Calculated properties

With r²SCAN, we obtain for rhombohedral Bi2IrO6 (space group R-3, no. 148) a net magnetic moment μ of 0.00 μ_B/atom.
With SCAN, we obtain for spinel cadmium chromium selenide a net magnetic moment μ of 0.86 μ_B/atom. In experiments on it, the saturation moment per atom is 0.857 μB (extrapolated to 0 K).
Calculations on U3ReO12 (space group Im-3m) with PBEsol+U yield a net magnetic moment μ of 0.06 μ_B/atom.
With r²SCAN, we obtain for tetragonal Gd8Hf8O27 (space group P-4m2, no. 115) (remark: the magnetic order is undecided) a net magnetic moment μ of 0.00 μ_B/atom.